Simulation summary

Compound & Symmetry & Theory & Shear modulus [GPa] & Young's modulus [GPa] \\
\hline
CuMo₂F₈ (copper molybdenum fluoride) & P2/m & r2SCAN+U & 17 & 45 \\